Crystal	Symmetry	Theory	Result
tetragonal ScNi$_{2}$Zn	P4/mmm	r2SCAN+rVV10	volume of the conventional unit cell 53.52 Å³; number of formula units Z 1
CaCu5-type ThNi$_{5}$	-	PBE	conventional cell volume 84.66 Å³; number of atoms in the cell 6
trigonal LiPbVCl$_{6}$	P312	r2SCAN+U	volume of the conventional unit cell (9 atoms) 221.1 Å³
TiCoNi2Al2	Amm2	PBE	cell volume 151.8 Å³; number of atoms in the cell 12